Simulation summary

Within r2SCAN, CaCe2B2N4 [Immm] is found to have a unit cell volume (Z = 2) of 230.0 Å³.
Within r2SCAN, HfSrN2 [P4/nmm] is found to have a unit cell volume of 133.3 Å³ and a number of formula units Z of 2.
Ti2N [P-3m1] was studied in r2SCAN, where its volume of the conventional unit cell (3 atoms) equals 36.99 Å³.
Within r2SCAN, Nb9S [Amm2] is found to have a volume of the unit cell (20 atoms) of 352.6 Å³.
Within PBE, γ-CuBr [F-43m] is found to have a unit cell volume (Z = 4) of 187.5 Å³ and a volume per atom of 23.44 Å³.
CoLaSi [P2_13] was studied in PBE, where its unit cell volume equals 239.3 Å³ and its number of formula units Z equals 4.
PdNa2H4 [I4/mmm] was studied in HSE06, where its cell volume equals 184.8 Å³, its number of atoms in the cell equals 14 and its volume per atom equals 13.20 Å³.
Co3Ti2Y [P4/mmm] was studied in PBEsol, where its unit cell volume (6 atoms) equals 84.91 Å³.